First-principles data

formula	symmetry	theory	result
orthorhombic Cr2YC2	Fddd	DFT-r2SCAN	E_hull 48 meV/atom; cohesive energy (E_coh) 5.47 eV per atom; total density of states (TDOS) at EF 0.37 per eV per atom; γ_bare 4.35 mJ/(mol K²); ρ_calc 5.92 g/cm³
orthorhombic BiAuAg2	Cmcm	DFT-r2SCAN	E_hull 124 meV/atom; cohesive energy (E_coh) 2.79 eV per atom; total density of states (TDOS) at EF 0.28 per eV per atom; γ_bare 2.64 mJ/(mol K²); ρ_calc 12.27 g/cm³; E_form (SOC) 0.101 eV per atom
tetragonal InSc5Ge2	I4/mcm	DFT-r2SCAN	E_hull 43 meV/atom; cohesive energy (E_coh) 4.52 eV per atom; total density of states (TDOS) at EF 0.50 per eV per atom; γ_bare 9.36 mJ/(mol K²); ρ_calc 4.67 g/cm³
orthorhombic Pt4La3Sb4	Immm	DFT-r2SCAN	E_hull 77 meV/atom; cohesive energy (E_coh) 5.17 eV per atom; total density of states (TDOS) at EF 0.30 per eV per atom; γ_bare 7.7 mJ/(mol K²); ρ_calc 10.3 g/cm³; E_form (SOC) -1.082 eV per atom
tetragonal V2AgTe4	I4_1/amd	r2SCAN+rVV10	E_hull 99 meV/atom; cohesive energy (E_coh) 3.66 eV per atom; total density of states (TDOS) at EF 0.52 per eV per atom; γ_bare 8.68 mJ/(mol K²); ρ_calc 6.37 g/cm³; E_form (SOC) -0.368 eV per atom
Ti5Fe4Zn	P4/mmm	DFT-r2SCAN	E_hull 17 meV/atom; cohesive energy (E_coh) 4.57 eV per atom; total density of states (TDOS) at EF 0.35 per eV per atom; γ_bare 8.2 mJ/(mol K²); ρ_calc 6.56 g/cm³
orthorhombic IrMgSi2	Cmcm	DFT-r2SCAN	E_hull 11 meV/atom; cohesive energy (E_coh) 5.10 eV per atom; total density of states (TDOS) at EF 0.26 per eV per atom; γ_bare 2.44 mJ/(mol K²); ρ_calc 7.42 g/cm³; E_form (SOC) -0.551 eV per atom
cubic CuBaSi	P2_13	DFT-r2SCAN	E_hull 21 meV/atom; cohesive energy (E_coh) 3.89 eV per atom; total density of states (TDOS) at EF 0.45 per eV per atom; γ_bare 3.18 mJ/(mol K²); ρ_calc 5.25 g/cm³
orthorhombic AlInSc2	Cmmm	DFT-r2SCAN	E_hull 22 meV/atom; cohesive energy (E_coh) 4.01 eV per atom; total density of states (TDOS) at EF 0.54 per eV per atom; γ_bare 5.08 mJ/(mol K²); ρ_calc 4.62 g/cm³
tetragonal AlGa2Pd5Ca2	P4/mbm	DFT-r2SCAN	E_hull 86 meV/atom; cohesive energy (E_coh) 4.14 eV per atom; total density of states (TDOS) at EF 0.31 per eV per atom; γ_bare 7.4 mJ/(mol K²); ρ_calc 7.42 g/cm³
orthorhombic Fe4ZrSc2Ge4	Immm	DFT-r2SCAN	E_hull 42 meV/atom; cohesive energy (E_coh) 4.84 eV per atom; total density of states (TDOS) at EF 0.48 per eV per atom; γ_bare 12.3 mJ/(mol K²); ρ_calc 6.66 g/cm³
Sc6P2SeS3	C2/m	DFT-r2SCAN	E_hull 16 meV/atom; cohesive energy (E_coh) 5.50 eV per atom; total density of states (TDOS) at EF 0.39 per eV per atom; γ_bare 10.9 mJ/(mol K²); ρ_calc 3.78 g/cm³
tetragonal CoNi2Ge	I4/mmm	DFT-r2SCAN	E_hull 75 meV/atom; cohesive energy (E_coh) 4.60 eV per atom; total density of states (TDOS) at EF 0.72 per eV per atom; γ_bare 6.84 mJ/(mol K²); ρ_calc 9.20 g/cm³
Hf2NbRh5	Pbam	DFT-r2SCAN	E_hull 0.0 meV/atom; cohesive energy (E_coh) 6.61 eV per atom; total density of states (TDOS) at EF 0.40 per eV per atom; γ_bare 7.52 mJ/(mol K²); ρ_calc 12.6 g/cm³; E_form (SOC) -0.814 eV per atom
LuNiBC	P4/nmm	DFT-r2SCAN	E_hull 0.0 meV/atom; cohesive energy (E_coh) 6.34 eV per atom; total density of states (TDOS) at EF 0.16 per eV per atom; γ_bare 1.56 mJ/(mol K²); ρ_calc 9.38 g/cm³
CaPd2Al3	P6/mmm	DFT-r2SCAN	E_hull 0.0 meV/atom; cohesive energy (E_coh) 4.32 eV per atom; total density of states (TDOS) at EF 0.34 per eV per atom; γ_bare 4.80 mJ/(mol K²); ρ_calc 5.17 g/cm³
Ca2Pd2Cu	C2/c	DFT-r2SCAN	E_hull 13 meV/atom; cohesive energy (E_coh) 3.81 eV per atom; total density of states (TDOS) at EF 0.30 per eV per atom; γ_bare 3.55 mJ/(mol K²); ρ_calc 5.78 g/cm³
Y5Ru4Pd	P4/mmm	DFT-r2SCAN	E_hull 17 meV/atom; cohesive energy (E_coh) 5.43 eV per atom; total density of states (TDOS) at EF 0.49 per eV per atom; γ_bare 11.6 mJ/(mol K²); ρ_calc 7.99 g/cm³
Hf3Zr3GaBi2	P-62m	DFT-r2SCAN	E_hull 0.0 meV/atom; cohesive energy (E_coh) 5.32 eV per atom; total density of states (TDOS) at EF 0.32 per eV per atom; γ_bare 6.75 mJ/(mol K²); ρ_calc 10.7 g/cm³; E_form (SOC) -0.460 eV per atom
trigonal CrTi3C2As2	P3m1	DFT-r2SCAN	E_hull 66 meV/atom; cohesive energy (E_coh) 5.61 eV per atom; total density of states (TDOS) at EF 0.42 per eV per atom; γ_bare 7.92 mJ/(mol K²); ρ_calc 5.94 g/cm³
VMnAlC	P-3m1	DFT-r2SCAN	E_hull 65 meV/atom; cohesive energy (E_coh) 5.18 eV per atom; total density of states (TDOS) at EF 0.45 per eV per atom; γ_bare 4.20 mJ/(mol K²); ρ_calc 5.20 g/cm³
hexagonal In3Pt2RhLa3	P-62m	DFT-r2SCAN	E_hull 0.0 meV/atom; cohesive energy (E_coh) 5.00 eV per atom; total density of states (TDOS) at EF 0.72 per eV per atom; γ_bare 15.21 mJ/(mol K²); ρ_calc 9.71 g/cm³; E_form (SOC) -1.010 eV per atom
AgMnTaS4	Imma	DFT-r2SCAN	E_hull 27 meV/atom; cohesive energy (E_coh) 4.57 eV per atom; total density of states (TDOS) at EF 0.23 per eV per atom; γ_bare 3.78 mJ/(mol K²); ρ_calc 5.46 g/cm³; E_form (SOC) -0.869 eV per atom
triclinic Pt2Mg13	P-1	DFT-r2SCAN	E_hull 42 meV/atom; cohesive energy (E_coh) 2.53 eV per atom; total density of states (TDOS) at EF 0.34 per eV per atom; γ_bare 12.2 mJ/(mol K²); ρ_calc 3.70 g/cm³; E_form (SOC) -0.280 eV per atom